r2SCAN+rVV10 run on HgCd2SeS2 (space group No. 44) finished: unit cell volume = 315.5 Å³, number of atoms in the cell = 12
PBEsol run on Mg14AlSb (space group P-6m2) finished: unit cell volume = 352.3 Å³, number of atoms in the cell = 16, volume per atom = 22.02 Å³
SevenNet-0 (machine-learned potential) run on Rh2TiGe (space group No. 225) finished: cell volume (16 atoms) = 234.5 Å³
r²SCAN run on TiSiC2 (space group No. 186) finished: cell volume V = 93.56 Å³, number of formula units Z = 2
r²SCAN run on Y4Co4Al (space group No. 12) finished: unit-cell volume = 355.7 Å³, number of atoms in the cell = 18, volume per atom = 19.76 Å³
HSE06 run on Zn2Si (space group No. 71) finished: unit-cell volume = 93.57 Å³, number of formula units Z = 2, volume per atom = 15.59 Å³
PBEsol run on CGeSi (space group C2/m) finished: volume of the unit cell (12 atoms) = 170.6 Å³, volume per atom = 14.22 Å³
r²SCAN run on VFe2Ni6 (space group No. 12) finished: cell volume V (Z = 2) = 199.3 Å³
PBEsol run on Cs2ZrBr6 (space group No. 164) finished: cell volume = 311.1 Å³, number of formula units Z = 1
r²SCAN run on LaGa4Al (space group Cmcm) finished: unit cell volume (24 atoms) = 485.5 Å³
HSE06 run on LiLa2FeO6 (space group R-3) (remark: not the ground state) finished: volume of the conventional unit cell (hexagonal axes, 30 atoms) = 335.4 Å³
r²SCAN run on AlCu2InO4 (space group P-3m1) finished: unit cell volume = 94.01 Å³, number of atoms in the cell = 8, volume per atom = 11.75 Å³
r2SCAN+U run on CsMn2O4 (space group No. 59) finished: unit cell volume (Z = 4) = 426.2 Å³
MACE-MPA-0 (machine-learned potential) run on Co3Pt4Ni (space group No. 139) finished: conventional cell volume (Z = 2) = 216.4 Å³
LDA run on SnHfO4 (space group Cmmm) finished: unit cell volume = 144.0 Å³, number of formula units Z = 2, volume per atom = 12.00 Å³
rev-vdW-DF2 run on ZrSe2 (space group No. 164) finished: volume of the conventional unit cell = 76.93 Å³, number of atoms in the cell = 3
revPBE run on MgFeTe2 (space group No. 115) (remark: not the ground state) finished: cell volume (4 atoms) = 131.9 Å³
r²SCAN run on Ca2LaCu6 (space group No. 191) finished: volume of the conventional unit cell (9 atoms) = 179.4 Å³
r2SCAN+rVV10 run on Ba5V3O12F (space group No. 176) finished: unit cell volume = 732.1 Å³, number of formula units Z = 2
r²SCAN run on rock-salt LiBr finished: volume of the unit cell = 162.5 Å³, number of atoms in the cell = 8, volume per atom = 20.31 Å³
r²SCAN run on YCuAs2 (space group No. 129) finished: cell volume V (Z = 2) = 149.4 Å³
r²SCAN run on TiMo3Al8 (space group No. 6) finished: unit cell volume (Z = 1) = 186.9 Å³
r2SCAN+rVV10 run on ThNF (space group P4/nmm) finished: unit cell volume (Z = 2) = 95.28 Å³
PBEsol+D3(BJ) run on GaAl3As2Sb2 (space group No. 156) finished: unit cell volume = 204.8 Å³, number of formula units Z = 1
PBEsol run on Fe3Co3Ni (space group No. 107) finished: conventional cell volume = 150.2 Å³, number of formula units Z = 2
SevenNet-l3i5 (machine-learned potential) run on Sr2RuSnO6 (space group No. 12) finished: conventional cell volume (20 atoms) = 265.4 Å³
PET-OMat-S (machine-learned potential) run on CuBiS2 (space group Pnma) finished: unit cell volume (Z = 4) = 358.0 Å³
SevenNet-0 (machine-learned potential) run on MnCu2SnTe3Se (space group Cm) finished: cell volume (16 atoms) = 454.5 Å³
r2SCAN+rVV10 run on Sr3CaAs2N (space group No. 71) finished: unit-cell volume = 368.9 Å³, number of atoms in the cell = 14
PBE run on MgCu3O4 (space group P-43m) finished: conventional cell volume = 94.82 Å³, number of formula units Z = 1
PBEsol run on Cu2ZnGeSe2Te2 (space group No. 42) finished: unit cell volume = 766.1 Å³, number of atoms in the cell = 32, volume per atom = 23.94 Å³
HSEsol+SOC run on SrPt3Si2 (space group P6/mmm) finished: unit cell volume (Z = 1) = 101.5 Å³